lanthanum ruthenium manganese silicide (LaRuMnSi2) in I-4m2, #119 was studied in PBEsol, where its volume of the unit cell (Z = 2) equals 170.3 Å³.
C2N2NiSSe in Cm, #8 was studied in LDA, where its volume of the unit cell equals 214.7 Å³ and its number of formula units Z equals 2.
Within EAM (force field), FeCoPd intermetallic in P3m1, #156 is found to have a volume of the unit cell (3 atoms) of 38.09 Å³ and a volume per atom of 12.70 Å³.
Within r²SCAN, AlIn3S6 in Cm is found to have a volume of the unit cell of 579.7 Å³ and a number of formula units Z of 2.
PtRh2Ga in Cmmm was studied in HSE03, where its volume of the unit cell (Z = 2) equals 112.4 Å³.
lithium zinc chloride (LiZnCl3) in Cmc21, #36 was studied in HSE06+D3, where its volume of the unit cell equals 421.2 Å³ and its number of atoms in the cell equals 20.
Within HSE06, RbAlO2 in I-42d is found to have a volume of the unit cell of 248.9 Å³ and a number of formula units Z of 4.
Within PBE, lanthanum cobalt antimonide (LaCoSb) in P63/mmc, #194 is found to have a volume of the unit cell of 286.9 Å³ and a number of atoms in the cell of 12.
defect stannite cadmium indium telluride was studied in r2SCAN+rVV10, where its volume of the unit cell (14 atoms) equals 491.7 Å³ and its volume per atom equals 35.12 Å³.
Bi2SnS4 in R-3m was studied in r²SCAN, where its volume of the unit cell (hexagonal axes) equals 557.6 Å³ and its number of atoms in the cell equals 21.
Within PBEsol, indium aluminum nitride (InAlN2) in Pmc21, #26 is found to have a volume of the unit cell of 102.0 Å³, a number of atoms in the cell of 8 and a volume per atom of 12.75 Å³.
strontium zirconate in R3c, #161 was studied in PBEsol, where its volume of the unit cell (hexagonal axes, 30 atoms) equals 411.9 Å³.
Within PET-MAD-S 1.6 (machine-learned potential), scandium indium gallium nitride (Sc6InGaN8) in C2, #5 is found to have a volume of the unit cell (32 atoms) of 360.7 Å³.
Within r²SCAN, hafnium zirconium tantalum nitride (HfZr2TaN4) in P2/m, #10 is found to have a volume of the unit cell of 92.32 Å³ and a number of atoms in the cell of 8.
BBeN in Cmcm, #63 was studied in r²SCAN, where its volume of the unit cell equals 99.24 Å³, its number of atoms in the cell equals 12 and its volume per atom equals 8.270 Å³.
CsF3La2Te2 in R-3m, #166 was studied in r²SCAN, where its volume of the unit cell (hexagonal axes) equals 629.8 Å³, its number of formula units Z equals 3 and its volume per atom equals 26.24 Å³.
InCo in Pm-3m was studied in PBEsol, where its volume of the unit cell (Z = 1) equals 29.10 Å³.
MgCdPN3 in Pna21 was studied in r²SCAN, where its volume of the unit cell equals 282.7 Å³ and its number of formula units Z equals 4.
thorium platinum antimonide (Th3Pt4Sb4) in P-43m, #215 was studied in r²SCAN, where its volume of the unit cell equals 306.9 Å³ and its number of formula units Z equals 1.
thorium uranium oxide (ThU8O18) in P-1, #2 was studied in r2SCAN+U, where its volume of the unit cell (27 atoms) equals 373.7 Å³.
Within r2SCAN+rVV10, tantalum sulfide (Ta17S2) in I4/mmm, #139 is found to have a volume of the unit cell (Z = 2) of 669.2 Å³.
Within r²SCAN, lanthanum yttrium hafnium nitride (La3Y2Hf5N10) in C2/m, #12 is found to have a volume of the unit cell (40 atoms) of 550.8 Å³.
GeLiP in P63mc, #186 was studied in rev-vdW-DF2, where its volume of the unit cell equals 113.8 Å³ and its number of atoms in the cell equals 6.
PtZn2Ga intermetallic in F-43m, #216 was studied in r²SCAN, where its volume of the unit cell (Z = 4) equals 231.0 Å³.
Within r2SCAN+U, Fe3ScO6 in P-1 is found to have a volume of the unit cell (Z = 2) of 232.0 Å³.
Within PET-OMat-S (machine-learned potential), scandium yttrium nitride (Sc5YN6) in C2/m, #12 is found to have a volume of the unit cell of 289.7 Å³ and a number of atoms in the cell of 24.
Al5AsGaP5 in Cm, #8 was studied in OFR2, where its volume of the unit cell equals 496.8 Å³, its number of atoms in the cell equals 24 and its volume per atom equals 20.70 Å³.
Within PBEsol, MgTi2O4 in Fd-3m is found to have a volume of the unit cell of 598.6 Å³, a number of atoms in the cell of 56 and a volume per atom of 10.69 Å³.
BaSrCd2 intermetallic in R3m, #160 was studied in r²SCAN, where its volume of the unit cell (hexagonal axes) equals 510.8 Å³ and its number of atoms in the cell equals 12.
sodium lithium aluminum telluride (NaLiAl2Te4) in I-4, #82 was studied in r²SCAN, where its volume of the unit cell equals 517.9 Å³ and its number of formula units Z equals 2.
scandium indium gallium nitride (Sc2InGaN4) in R3m, #160 was studied in r2SCAN+D3(BJ), where its volume of the unit cell (hexagonal axes) equals 265.5 Å³, its number of formula units Z equals 3 and its volume per atom equals 11.06 Å³.
Within r²SCAN, Ca4Pd4ZnHg in C2/m is found to have a volume of the unit cell (20 atoms) of 437.3 Å³ and a volume per atom of 21.87 Å³.